La<sub>2</sub>MnSi<sub>2</sub> [C2/m]
functional: r²SCAN
mean Bader atomic volume of lanthanum: 24.7 Å³
mean Bader atomic volume of manganese: 16.5 Å³
mean Bader atomic volume of silicon: 26.7 Å³

Ca6As3O2 [I4/mmm]
functional: r²SCAN
mean Bader atomic volume of calcium: 13.8 Å³
mean Bader atomic volume of arsenic: 43.2 Å³
mean Bader atomic volume of oxygen: 16.7 Å³

Ca<sub>2</sub>Cu<sub>3</sub>Si<sub>5</sub> [Ibam]
functional: r²SCAN
mean Bader atomic volume of calcium: 12.9 Å³
mean Bader atomic volume of copper: 15.3 Å³
mean Bader atomic volume of silicon: 18.1 Å³

MgNiP [P-62m]
functional: r²SCAN
mean Bader atomic volume of magnesium: 5.2 Å³
mean Bader atomic volume of nickel: 13.2 Å³
mean Bader atomic volume of phosphorus: 21.7 Å³